DFT results

| crystal | symmetry | functional | result |
|---|---|---|---|
| Ca₃Pd₉B₂As | P3̄m1 | r²SCAN | N(E_F) 0.18 per eV per atom |
| Ta₂PtSe₄S₂ | C2/m | r2SCAN+rVV10 | Pt 5d orbital occupancy per atom 8.6; E_F-referenced center of mass of the occupied Pt 5d partial DOS -3.51 eV; Ta 5d orbital occupancy per atom 3.8; Se 4p orbital occupancy per atom 4.3; E_F-referenced center of mass of the occupied Se 4p partial DOS -3.35 eV; S 3p orbital occupancy per atom 4.4 |